First-principles data

IrSbSe$_{4}$ (space group P2$_{1}$/c, no. 14) by HSE06 → computed least direct gap 1.29 eV
C$_{8}$H$_{6}$BrN$_{3}$O$_{2}$ (space group P$\bar{1}$, no. 2) by HSE06 → computed least direct gap 3.94 eV, computed band gap with spin-orbit coupling 3.75 eV
delafossite CuInO$_{2}$ by HSE06 → computed least direct gap 2.65 eV, density 6.37 g/cm³, energy above competing phases -9 meV/atom
Au$_{2}$BrCl$_{3}$ (space group P$\bar{1}$, no. 2) by HSE06 → computed least direct gap 0.40 eV
Th$_{4}$PaO$_{10}$ (space group I4/m, no. 87) by HSE06 → computed least direct gap 2.26 eV
ZnAl2S4 (space group I-42m) by HSE06 → computed least direct gap 4.06 eV, computed band gap with spin-orbit coupling 4.04 eV [lab value: ZnAl2S4 (spinel, Fd-3m): band gap = 3.42 eV]
Cd$_{4}$ZnS$_{5}$ (space group R3m, no. 160) by HSE06 → computed least direct gap 2.20 eV, computed band gap with spin-orbit coupling 2.18 eV
half-Heusler TiCoSb by GW (G0W0 from r²SCAN) → computed least direct gap 1.89 eV, quasiparticle weight at valence top 0.69, computed band gap with spin-orbit coupling 1.31 eV, computed least direct gap with spin-orbit coupling 1.88 eV
OsSi$_{2}$ (space group Cmce, no. 64) by HSE06 → computed least direct gap 1.56 eV, computed band gap with spin-orbit coupling 1.40 eV [lab value: band gap = 1.4 eV (β-FeSi2 type, orthorhombic, 300 K, indirect)]
BaTeF$_{6}$ (space group P$\bar{1}$, no. 2) by r²SCAN+rVV10 → computed least direct gap 4.73 eV
Rb$_{2}$CuNiCl$_{6}$ (space group I4/mmm, no. 139) by HSE06 → computed least direct gap 2.52 eV
CeBr$_{8}$ (space group C2/c, no. 15) by HSE06 → computed least direct gap 1.58 eV, computed band gap with spin-orbit coupling 1.49 eV
MgZn$_{4}$S$_{5}$ (space group P3m1, no. 156) by HSE06 → computed least direct gap 3.45 eV
Rb$_{2}$BaSnO$_{4}$ (space group I$\bar{4}$, no. 82) by HSE06 → computed least direct gap 4.05 eV, computed band gap with spin-orbit coupling 3.92 eV, computed least direct gap with spin-orbit coupling 4.02 eV
NaScSiS$_{4}$ (space group P2$_{1}$/m, no. 11) by HSE06 → computed least direct gap 3.01 eV, computed band gap with spin-orbit coupling 2.94 eV
Rb$_{2}$MgH$_{3}$F (space group Immm, no. 71) by HSE06 → computed least direct gap 4.74 eV, computed band gap with spin-orbit coupling 4.42 eV
MgNi$_{4}$O$_{8}$ (space group R$\bar{3}$m, no. 166) by HSE06 → computed least direct gap 1.88 eV
Ba2CaS3 (space group Immm) by HSE06 → computed least direct gap 3.21 eV, computed band gap with spin-orbit coupling 3.07 eV
SrBe3O4 (space group P-62c) by GW (G0W0 from r²SCAN) → computed least direct gap 6.77 eV, quasiparticle weight at valence top 0.80, quasiparticle weight at conduction bottom 0.87, computed band gap with spin-orbit coupling 6.76 eV, computed least direct gap with spin-orbit coupling 6.76 eV
SrMg2As2 (space group P-3m1) by GW (G0W0 from r²SCAN) → computed least direct gap 2.76 eV, quasiparticle weight at valence top 0.77, quasiparticle weight at conduction bottom 0.79, computed band gap with spin-orbit coupling 2.32 eV, computed least direct gap with spin-orbit coupling 2.67 eV
CuPO$_{3}$ (space group C2/m, no. 12) by HSE06 → computed least direct gap 3.15 eV, computed band gap with spin-orbit coupling 3.06 eV
CaCl$_{2}$F$_{2}$ (space group C2/m, no. 12) by HSE06 → computed least direct gap 4.27 eV, computed band gap with spin-orbit coupling 4.26 eV
Na6CoBr8 (space group R-3m) by r²SCAN+U+rVV10 → computed least direct gap 3.05 eV
ScAsTe (space group Pnma, no. 62) by HSE06 → computed least direct gap 0.57 eV, computed band gap with spin-orbit coupling 0.47 eV, computed least direct gap with spin-orbit coupling 0.54 eV